Simulation summary

r²SCAN+rVV10 run on RbMgScTe3 (P21/m) finished: bulk modulus = 21 GPa
DFT-r2SCAN run on Li2PdO2 (Immm, No. 71) finished: bulk modulus = 102 GPa
PET-OMat-S (machine-learned potential) run on Al7P2As3Sb2 (R3m, No. 160) finished: bulk modulus = 63 GPa
DFT-r2SCAN run on NbPt6Ga (P4/mmm, No. 123) finished: bulk modulus = 249 GPa
DFT-r2SCAN run on Mg2PCl (I-42d, No. 122) finished: bulk modulus = 39 GPa
DFT-r2SCAN run on NdTm3S6 (P21/m) finished: bulk modulus = 81 GPa
DFT-r2SCAN run on Ni2Pt3Cu3 (Immm, No. 71) finished: bulk modulus = 209 GPa
r²SCAN+U run on FeRuO4 (P2_1/c, No. 14) finished: bulk modulus = 212 GPa
DFT-PBEsol run on LaRu2In2C (P4/mmm, No. 123) finished: bulk modulus = 143 GPa
DFT-r2SCAN run on Ca4SiTe2 (Cc, No. 9) finished: bulk modulus = 39 GPa
DFT-PBEsol run on Ba2Au (P-3m1, No. 164) finished: bulk modulus = 13 GPa
DFT-r2SCAN run on LaIrAl3 (I4mm) finished: bulk modulus = 97 GPa
DFT-r2SCAN run on Sr2MgPt4Ga3 (P-4m2, No. 115) finished: bulk modulus = 97 GPa
r²SCAN+rVV10 run on BaGe3Se4 (Pm, No. 6) finished: bulk modulus = 33 GPa
DFT-r2SCAN run on SrAuGa3 (Cmcm, No. 63) finished: bulk modulus = 69 GPa
DFT-r2SCAN run on CaPt3B (P4mm, No. 99) finished: bulk modulus = 171 GPa
PET-OMat-S (machine-learned potential) run on CaScSn6 (P4/mmm, No. 123) finished: bulk modulus = 48 GPa
DFT-r2SCAN run on magnesium fluorotitanate (MgTiF6) (Fm-3m, No. 225) finished: bulk modulus = 86 GPa
DFT-PBEsol run on PtTe5 (P2/m) finished: bulk modulus = 45 GPa
DFT-r2SCAN run on Zr2Pd9Au (P4/mmm, No. 123) finished: bulk modulus = 177 GPa
DFT-r2SCAN run on Sc4Ru3Au (P4/mmm) finished: bulk modulus = 144 GPa
DFT-r2SCAN run on Mg3Pt4Al (P4/mmm, No. 123) finished: bulk modulus = 148 GPa
DFT-r2SCAN run on MgZr2Al (P4/mmm, No. 123) finished: bulk modulus = 81 GPa
DFT-r2SCAN run on Zn2GeS4 (I-4) finished: bulk modulus = 51 GPa